wurtzite-stannite Cu2ZnGeS4, positive charge carriers (holes) | r2SCAN + SOC (remark: The undoped crystal's own electrons and holes change the coefficient by 10 μV/K or more up to 10¹⁸ per cm³ at 900 K, and the second set's often at heavier doping and lower temperature too. Those values hang on the gap, and on giving electrons and holes the same relaxation time. r2SCAN usually makes a gap too narrow. HSE06 gives these bands a gap of 1.77 eV) | highest power factor over relaxation time (300 K) 6.6 ×10¹⁰ W/(m K² s) | highest power factor over relaxation time (600 K) 22 ×10¹⁰ W/(m K² s) | highest power factor over relaxation time (900 K) 38 ×10¹⁰ W/(m K² s)
YIr5Si2 (space group Immm) | r2SCAN | states at Fermi level with spin-orbit coupling 0.71 per eV per atom | cohesive energy with spin-orbit coupling 6.40 eV/atom